Formula & Space group & System & Method & Remark & Result \\
\hline
Ti$_{11}$Sb$_5$ & C2 & Bi replacing Sb (site 1 of 2), 1 in 10 & TM & - & density of states within about 0.4 eV of the Fermi level 1.022 states/eV per atom \\
TiZn$_2$Sb & I-4m2 & - & rSCAN & - & volume 16.9 Å³ per atom \\
Bi$_2$(SeO$_3$)$_3$ & P2$_1$/c & S replacing O, site 4e at 0.06 0.05 0.43 & r2SCAN with HSE06 band edges & further charges may be stable & transition level above valence band (+4/0) 1.47 eV; transition level below conduction band (+4/0) 3.31 eV \\
LiCaBi & Pnma & - & r2SCAN+rVV10 & - & electrons per atom (filled shells, Bi 6s) 1.8; band centre from the valence band top (filled shells, Bi 6s) -10.63 eV; electrons per atom (filled shells, Bi 6p) 4.9; band centre from the valence band top (filled shells, Bi 6p) -2.08 eV \\
MoSeS & P-6m2 & at 300 K & r2SCAN+rVV10 & - & lattice thermal conductivity 46 W/(m K); isotopically pure lattice thermal conductivity 53 W/(m K); lattice thermal conductivity in 100 nm grains 20 W/(m K); lattice thermal diffusivity 25 mm²/s; isochoric heat capacity 1.89 MJ/(m³ K); heat capacity weighted anharmonic linewidth percent of frequency 0.25 \\
Cr$_3$ZnN & P-4m2 & double counting: fixed, bands: pbesol, kelvin: 600 & PBEsol+DMFT at 600 K with a fixed double counting & - & magnetic ions' share of the states at the poorer edge of the gap by DMFT, taken as 0 if there is no gap or a wide band sets it 0.00 % \\
Pr$_2$Co$_7$B$_3$ & P6/mmm & - & r²SCAN & - & formation energy -0.18 eV per atom \\
CdI2-type SiS2 & P-3m1 & Ni substituting for Si, 1 in 9 & SCAN & - & theoretical widest gap near the Fermi level 1.212 eV; theoretical gap between filled and empty levels 1.212 eV \\